Computed values

According to r²SCAN+rVV10, C17H13CoN2Se2 (#2) has a unit cell volume (70 atoms) of 736.4 Å³.
According to PET-OMAD-S (machine-learned potential), AlIn2P3 (#164) has a unit cell volume of 112.9 Å³ and a number of atoms in the cell of 6.
At the EAM (force field) level, NiPtCu5Fe (#38) shows a unit cell volume of 186.9 Å³ and a number of atoms in the cell of 16.
At the DFT-PBE level, SnZn2GeO6 (#146) shows a unit cell volume (hexagonal axes) of 333.3 Å³ and a number of atoms in the cell of 30.
At the DFT-PBEsol level, PtSrBa (#129) shows a unit cell volume of 197.2 Å³, a number of atoms in the cell of 6 and a volume per atom of 32.86 Å³.
At the PET-OMat-S (machine-learned potential) level, TaSi2C3 (#156) shows a unit cell volume of 70.48 Å³, a number of formula units Z of 1 and a volume per atom of 11.75 Å³.
According to DFT-r2SCAN, Y3Na13C2P2 (#123) has a unit cell volume of 631.8 Å³ and a number of formula units Z of 1.
At the MS-PBEl level, Y4CSeS2 (#10) shows a unit cell volume of 168.6 Å³ and a number of formula units Z of 1.
At the WC level, TlO3Cl (#160) shows a unit cell volume (hexagonal axes) of 246.0 Å³ and a number of formula units Z of 3.
At the GFN1-xTB (tight binding) level, Ga4PAs2Bi (Amm2) shows a unit cell volume (16 atoms) of 429.6 Å³ and a volume per atom of 26.85 Å³.
According to r²SCAN+rVV10, PdCl5 (#2) has a unit cell volume (Z = 1) of 143.7 Å³.
At the DFT-r2SCAN level, CaPd2SiAs (Fmm2) shows a unit cell volume of 359.0 Å³ and a number of formula units Z of 4.
According to r²SCAN+rVV10, PuAgRbSe2S (#11) has a unit cell volume of 336.8 Å³ and a number of formula units Z of 2.
At the DFT-r2SCAN level, Be19N12S (P63/mmc) shows a unit cell volume (64 atoms) of 462.7 Å³ and a volume per atom of 7.230 Å³.
At the PET-OMat-S (machine-learned potential) level, anti-Ruddlesden-Popper Sr4Sb2O (I4/mmm) shows a unit cell volume (14 atoms) of 436.1 Å³.
At the DFT-r2SCAN level, Pb3Ir4FeLa2 (#115) shows a unit cell volume (Z = 1) of 221.1 Å³.